* FrLiWO4 (I-4), neutral Fr vacancy, 28-atom cell: DFT-r2SCAN computed largest gap near E_F 5.158 eV, computed electronic gap between occupied and empty levels 0.000 eV
* cubic perovskite BaZrO₃, Li-on-Zr substitution (LiZr), 1/8 substitution: DFT (LDA) (remark: doubtful: the moment doesn't fit the electron count, so bands are partly filled on this k-mesh) computed largest gap near E_F 3.087 eV, computed electronic gap between occupied and empty levels 0.000 eV [observed: undoped BaZrO3 (cubic perovskite, Pm-3m): band gap 5.3 eV]
* Sc5Cu5O13 (P1), Ag substituting for Cu (site 5 of 5), 1 in 10: DFT-HSE06 (remark: doubtful) computed largest gap near E_F 0.830 eV, computed electronic gap between occupied and empty levels 0.830 eV, total spin magnetic moment of the cell 4 Bohr magnetons, largest local magnetic moment (spin contribution) 0.694 Bohr magnetons
* ScOF (No. 70): DFT-HSE06 computed largest gap near E_F 6.660 eV, computed electronic gap between occupied and empty levels 6.660 eV
* HfSn₃O₈ (No. 3), neutral H interstitial (Hᵢ), 24-atom supercell: DFT-PBEsol computed largest gap near E_F 2.182 eV, computed electronic gap between occupied and empty levels 0.000 eV
* Ga7P3As4 (R3m), neutral As-on-Ga antisite (site 1 of 7), 42-atom cell: DFT-HSE06 computed largest gap near E_F 0.724 eV, computed electronic gap between occupied and empty levels 0.724 eV
* Cd₃Zn₄Se₇ (No. 146): TM computed largest gap near E_F 1.121 eV, computed electronic gap between occupied and empty levels 1.121 eV